First-principles data

Task: estimate the GAM result for CuBSe$_2$ [C2/m].
Answer: unit cell volume (Z = 4) 333.8 Å³

Task: estimate the HSE12+SOC result for Hf$_2$ZrN$_2$ [C2/m].
Answer: cell volume 139.7 Å³, number of formula units Z 2 and volume per atom 13.97 Å³

Q: What does HSE06+D3 give for AgHgNO$_3$ [P$\bar{6}$m2]?
A: The conventional cell volume (Z = 1) is 91.02 Å³ and the volume per atom is 15.17 Å³.

Task: estimate the r2SCAN+U result for Cs2V5O13 [I4mm].
Answer: conventional cell volume (Z = 2) 714.8 Å³ and volume per atom 17.87 Å³

Q: What does DFT (PBE) give for TiSnSe [P3m1]?
A: The cell volume (3 atoms) is 66.87 Å³ and the volume per atom is 22.29 Å³.

Q: What does r2SCAN+rVV10 give for Cu2InAlTe4 [I-4]?
A: The volume of the conventional unit cell is 454.2 Å³, the number of atoms in the cell is 16 and the volume per atom is 28.39 Å³.

Task: estimate the r2SCAN+D3(BJ) result for HgCl$_2$ (mercuric chloride) [P$\bar{3}$m1] (remark: doubtful: two programs disagree under rev-vdW-DF2).
Answer: volume of the conventional unit cell 76.74 Å³, number of formula units Z 1 and volume per atom 25.58 Å³

Task: estimate the optPBE-vdW result for Pb$_2$AlNbO$_6$ [I4/m].
Answer: volume of the conventional unit cell 248.5 Å³, number of formula units Z 2 and volume per atom 12.43 Å³

Task: estimate the DFT (r2SCAN) result for MgCdSe2 [P-4m2].
Answer: unit-cell volume 110.1 Å³, number of formula units Z 1 and volume per atom 27.52 Å³

Task: estimate the DFT (r2SCAN) result for Ta$_4$Nb$_2$Si$_3$C$_3$ [C2/c].
Answer: unit cell volume 661.4 Å³ and number of atoms in the cell 48

Task: estimate the DFT (r2SCAN) result for ZrTi$_4$N [C2/c].
Answer: unit cell volume (Z = 4) 383.8 Å³

Task: estimate the r2SCAN+rVV10 result for Cs$_6$CdTe$_4$ [P6$_3$mc].
Answer: unit cell volume (Z = 2) 1078 Å³ and volume per atom 48.98 Å³

Q: What does DFT (r2SCAN) give for Cu$_2$GaAlTe$_4$ [I$\bar{4}$]?
A: The unit cell volume is 437.4 Å³ and the number of formula units Z is 2.

Q: What does DFT (r2SCAN) give for BaSrBiF [P4/nmm]?
A: The cell volume (8 atoms) is 264.7 Å³.

Task: estimate the DFT (r2SCAN) result for CuCoHfS4 [Imma].
Answer: volume of the unit cell 495.0 Å³ and number of atoms in the cell 28

Q: What does SCAN give for AgAuTe$_4$ [P2/c]?
A: The cell volume is 340.6 Å³ and the number of atoms in the cell is 12.